First-principles data

amorphous Ge5Te52S43 / r²SCAN+rVV10 (remark: a learned potential made the glass) / vibrational entropy at 300 K 5.06 k_B per atom / zero-point energy 28.0 meV/atom
Mg1 Sr1 (#221) / r2SCAN / vibrational entropy (50 K) 14.4 J/(mol K) / vibrational entropy (100 K) 37.2 J/(mol K) / vibrational entropy (200 K) 67.8 J/(mol K) / vibrational entropy (298 K) 87.0 J/(mol K) / vibrational entropy (600 K) 121.4 J/(mol K) / vibrational entropy (1000 K) 146.8 J/(mol K)
Co1 Cu6 Pt1 (#187), at the lattice parameters of CoPtNi$_6$ / PBEsol+DMFT / electronic heat capacity coefficient γ 56.296 mJ/(mol K²)
Ir1 Rh2 V1 (#40) / r2SCAN / energy above hull 0.0 meV/atom / cohesive energy 6.15 eV/atom / states at Fermi level 0.49 per eV per atom / unenhanced Sommerfeld coefficient 4.60 mJ/(mol K²) / density 13.77 g/cm³ / formation energy with spin-orbit coupling -0.476 eV/atom
O5 Sb1 V1 (#15) / r²SCAN+U, harmonic, at constant volume / harmonic heat capacity at 298 K by r2SCAN+U 124.6 J/(mol K)
Ga1 Ni2 V1 (#225) / r2SCAN / vibrational entropy (50 K) 14.8 J/(mol K) / vibrational entropy (100 K) 46.0 J/(mol K) / vibrational entropy (200 K) 99.2 J/(mol K) / vibrational entropy (298 K) 135.6 J/(mol K) / vibrational entropy (600 K) 202.8 J/(mol K) / vibrational entropy (1000 K) 253.2 J/(mol K)
La2 Sn1 Y1 (#123) / r2SCAN / energy above hull 68 meV/atom / cohesive energy 4.32 eV/atom / states at Fermi level 1.03 per eV per atom / unenhanced Sommerfeld coefficient 9.72 mJ/(mol K²) / density 6.57 g/cm³ / formation energy with spin-orbit coupling -0.510 eV/atom
Ca1 La2 O6 Rh1 (#14) / r2SCAN / vibrational entropy (50 K) 17 J/(mol K) / vibrational entropy (100 K) 60 J/(mol K) / vibrational entropy (200 K) 150 J/(mol K) / vibrational entropy (298 K) 225 J/(mol K) / vibrational entropy (600 K) 380 J/(mol K) / vibrational entropy (1000 K) 504 J/(mol K)
B6 Ir12 La1 (#166) / r2SCAN / energy above hull 55 meV/atom / cohesive energy 7.00 eV/atom / states at Fermi level 0.72 per eV per atom / unenhanced Sommerfeld coefficient 32.1 mJ/(mol K²) / density 16.86 g/cm³ / formation energy with spin-orbit coupling -0.320 eV/atom
Ba2 Ge1 P2 (#14) / r²SCAN+rVV10 / vibrational entropy (50 K) 26.5 J/(mol K) / vibrational entropy (100 K) 72.5 J/(mol K) / vibrational entropy (200 K) 141.0 J/(mol K) / vibrational entropy (298 K) 186.5 J/(mol K) / vibrational entropy (600 K) 271.0 J/(mol K) / vibrational entropy (1000 K) 334.0 J/(mol K)
Cs4 O12 Rb1 U3 (#229) / r2SCAN / energy above hull 58 meV/atom / cohesive energy 5.47 eV/atom / states at Fermi level 0.52 per eV per atom / unenhanced Sommerfeld coefficient 24.6 mJ/(mol K²) / density 6.80 g/cm³ / formation energy with spin-orbit coupling -2.811 eV/atom
SrLaNiO4 (I4mm) / r²SCAN+U / energy above hull 6 meV/atom / states at Fermi level 0.12 per eV per atom / unenhanced Sommerfeld coefficient 2.03 mJ/(mol K²) / density 6.37 g/cm³